r2SCAN meta-GGA gives trigonal CsScMo2O8 [No. 164] (remark: without LO-TO splitting) a top optical phonon of 986 cm⁻¹.
DFT (PBEsol) predicts that Ti2NbGa [Fm-3m] (remark: without LO-TO splitting) has a top optical phonon of 250 cm⁻¹.
r2SCAN meta-GGA predicts that monoclinic La2ScAlS6 [No. 14] (remark: without LO-TO splitting) has a top optical phonon of 359 cm⁻¹.
PET-MAD-S 1.6 (machine-learned potential) predicts that orthorhombic Ag2SnS2Se [No. 36] (remark: without LO-TO splitting) has a top optical phonon of 347 cm⁻¹.
DFT (PBEsol) gives tetragonal ZrTe3 [No. 123] (remark: without LO-TO splitting) a top optical phonon of 176 cm⁻¹. In the lab, ZrTe3 (P21/m) shows a highest zone-centre phonon of 216 cm⁻¹ (Ag diatomic Te-Te stretch, Raman).
PET-OMAD-S (machine-learned potential) gives tetragonal W3TaSi8 [No. 123] (remark: without LO-TO splitting) a top optical phonon of 423 cm⁻¹.
r2SCAN meta-GGA gives Ruddlesden–Popper K2SrTa2O7 (remark: without LO-TO splitting) a top optical phonon of 810 cm⁻¹.
r2SCAN meta-GGA gives rhombohedral SrTi4(AsO4)6 [No. 148] (remark: without LO-TO splitting) a top optical phonon of 1002 cm⁻¹.